KPbBr3 in R3c by r2SCAN+rVV10 -> calculated band-gap energy 2.94 eV
tetragonal GaNaS2 in I4/mcm, #140 by r2SCAN -> calculated band-gap energy 3.15 eV
Cs2AgSrF6 in I4/mmm by HSE06 -> calculated band-gap energy 2.63 eV
monoclinic Cl6Ge2Pb in C2/m, #12, -3% uniaxial strain along [100], other dimensions held by PBE0 -> calculated band-gap energy 4.43 eV